According to r²SCAN+U, at the ground state's structure, calcium lutetium aluminum oxide (CaLuAlO₄) in Pnma, #62 has an estimated depth of the Ce³⁺ 5d level below the conduction band edge of 0.99 eV.